DFT results

r2SCAN+U+rVV10 gives LaY4CoI8 (space group P4/m) a magnetic moment of 0.00 μB/formula unit. r²SCAN gives Sr$_2$IrSiSe$_6$ (space group No. 2) a total spin moment of 0.00 μB per formula unit. r²SCAN predicts that MoAlGe (space group P3212) has a net magnetic moment of 0.00 μB per formula unit. PBE predicts that LiScFe2O4 (space group P4/mmm) (remark: another spin order may be lower) has a magnetic moment of 5.63 μB/formula unit. r2SCAN+rVV10 predicts that MgZnBeTe$_3$ (space group No. 144) has a total spin moment of 0.00 μB per formula unit. r²SCAN gives Li$_5$TaO$_5$ (space group No. 12) a magnetic moment of 0.00 μB per formula unit. AM05 gives ZrWCoSi$_2$ (space group No. 119) (remark: another spin order may be lower) a net moment of 1.10 μB/formula unit. PBEsol gives Pt$_3$PdNi$_4$ (space group No. 99) a total magnetic moment per formula unit of 3.96 μB. r2SCAN+rVV10 gives Ga$_4$SeS$_5$ (space group No. 1) a total magnetic moment per formula unit of 0.00 μB. r²SCAN predicts that Sr2ZnAl3 (space group Cm) has a magnetic moment of 0.00 μB per formula unit. r²SCAN predicts that Ca$_2$Zn$_2$HfN$_4$ (space group No. 166) has a net magnetic moment of 0.00 μB per formula unit. HSE06 predicts that FePtF$_6$ (space group No. 148) has a total moment μ$_{tot}$ of 4.0 μB per formula unit.